Task: estimate the PET-OMat, anharmonic (SCPH), on a structure that the potential relaxed and DFT didn't result for BiSnBa3K (space group No. 160) (temperature: 600).
Answer: MLIP-based SCPH lattice vibrational free energy at 600 K -288.8 meV/atom, SCPH vibrational entropy S_vib at 600 K (MLIP) 428.4 J/(mol K), dynamical stabilization temperature (SCPH, machine-learned potential) 0.0 K and anharmonicity measure σ^A at 600 K without zero-point motion (SCPH, machine-learned potential) 0.39

Q: What does PET-MAD, anharmonic (SCPH), on a structure that the potential relaxed and DFT didn't give for Li3HgCd2Sb3 (space group I-4m2) (temperature: 600)?
A: The MLIP-based SCPH lattice vibrational free energy at 600 K is -202.6 meV/atom, the SCPH vibrational entropy S_vib at 600 K (MLIP) is 517.5 J/(mol K), the dynamical stabilization temperature (SCPH, machine-learned potential) is 0.0 K and the anharmonicity measure σ^A at 600 K without zero-point motion (SCPH, machine-learned potential) is 0.46.